CrPd6Au3 (P21/m) by DFT-r2SCAN → total spin moment per formula unit 0.00 μB
O6 Sc1 Sm3 (No. 148) by DFT-r2SCAN (remark: 4f moments left out) → total spin moment per formula unit 0.00 μB
RuBi6O12 (R-3) by MVS → total spin moment per formula unit 2.00 μB
LaDyRu2Si2 (P4/nmm) by DFT-r2SCAN (remark: 4f moments left out) → total spin moment per formula unit 0.00 μB
Gd1 Pd1 Sn1 (No. 189) by LDA+U (remark: other calculations of this phase find no net moment) → total spin moment per formula unit 7.14 μB
P1 Pb1 Zr2 (No. 166) by r²SCAN+rVV10 → total spin moment per formula unit 0.00 μB
Te2 V1 (No. 205) by HISS → total spin moment per formula unit 3.0 μB
Bi8 Se9 (No. 166) by r²SCAN+rVV10 → total spin moment per formula unit 0.00 μB
Cl6 Li1 Na2 Ni1 (No. 1) by r²SCAN+U → total spin moment per formula unit 1.0 μB
Cr1 Hf2 N6 Nb3 (No. 156) by DFT-PBEsol (remark: another spin order may be lower) → total spin moment per formula unit 1.84 μB
Co4 Cr1 (No. 87) by DFT-r2SCAN (remark: doubtful) → total spin moment per formula unit 4.37 μB
Ho1 Nd3 O6 (No. 148) by DFT-HSE06 (remark: 4f moments left out) → total spin moment per formula unit 0.00 μB
Fe1 Nb1 O6 Sr2 (No. 225) by r²SCAN+U → total spin moment per formula unit 0.00 μB
Ag1 Ga1 Pu1 (No. 187) by DFT-r2SCAN → total spin moment per formula unit 5.5 μB
Ge3 La1 Ni3 (No. 129) by DFT-r2SCAN → total spin moment per formula unit 0.00 μB
O4 Ru1 W1 (No. 4) by DFT-r2SCAN → total spin moment per formula unit 0.00 μB
Fe3Co2Pt (P4/mmm) by RPBE (remark: another spin order may be lower) → total spin moment per formula unit 12.29 μB
B4 C32 Rb3 (No. 10) by DFT-r2SCAN → total spin moment per formula unit 0.00 μB
Nb1 Ru2 Sc1 (No. 216) by DFT-r2SCAN → total spin moment per formula unit 0.99 μB
Mn3 O9 Sn2 (No. 9) by DFT-r2SCAN (remark: another spin order may be lower) → total spin moment per formula unit 9.00 μB
As1 Ga1 O6 Ti1 (No. 102) by r²SCAN+rVV10 → total spin moment per formula unit 0.00 μB
Cr1 F12 K4 Pt1 (No. 166) by PBE+U (remark: another spin order may be lower) → total spin moment per formula unit 2.02 μB
Au1 In1 S2 (No. 84) by HSE06+D3 → total spin moment per formula unit 0.00 μB
Mn1 O2 Rb1 (No. 15) by r²SCAN+U → total spin moment per formula unit 0.00 μB